Calculations on monoclinic O3 Pd1 Te1 (space group C2/m, No. 12) with r²SCAN+rVV10 yield a nearest-neighbour Te–O distance of 1.91 Å and a nearest-neighbour Pd–O distance of 1.99 Å.
With OFR2, we obtain for trigonal C4 Hf1 Ti5 (space group P3m1, No. 156) (16 GPa) a V/N of 12 Å³ per atom.
Calculations on tetragonal Br5 Pb2 Rb1 (space group I4/mcm, No. 140) with r²SCAN shifted to the HSE06 gap + SOC yield an optical absorption edge at 1 μm⁻¹ (direct transitions only) of 3.39 eV, a calculated energy difference ΔE (absorption onset minus band gap) of 0.18 eV, an optical absorption edge at 10 μm⁻¹ (direct transitions only) of 3.61 eV, a direct absorption coefficient at 589 nm of 0.00 per μm and an ideal solar cell efficiency for a 0.5 μm thick absorber with direct absorption only of 1.7 %.
With HSE06 hybrid DFT, we obtain for interstitial H in Rb2Pt(CN)4 (space group Imma) a (+/0) thermodynamic transition level above the valence band edge of 2.44 eV, a (+/0) thermodynamic transition level below the conduction band edge of 1.04 eV, a (0/−) thermodynamic transition level above the valence band edge of 3.08 eV and a (0/−) thermodynamic transition level below the conduction band edge of 0.41 eV.
Calculations on a (11-20) slab of trigonal Ag1 Pd1 S4 V2 (space group P-3m1, No. 164) (7.8 Å thick film) with DFT (PBEsol) yield a surface energy σ of 1.2 J/m².
Calculations on monoclinic Ag2 S3 Si1 (space group Cc, No. 9) (uniaxially strained by -3% along [010]) with r2SCAN meta-GGA yield a maximum first-shell bond length around silver of 2.624 Å and a mean lateral strain ε_lat of 1.294 %.
Calculations on monoclinic Bi6 Hf1 O16 P2 (space group C2, No. 5) with r2SCAN meta-GGA yield a convex hull distance ΔE_hull of 0.0 meV/atom, a cohesive energy Ec of 4.89 eV atom⁻¹, a D_calc of 8.15 g/cm3 and a formation enthalpy with spin-orbit coupling of -1.885 eV atom⁻¹.
With r2SCAN meta-GGA, we obtain for Ca4Pu3ZrN8 (space group R-3m) a formation enthalpy of -1.5 eV atom⁻¹.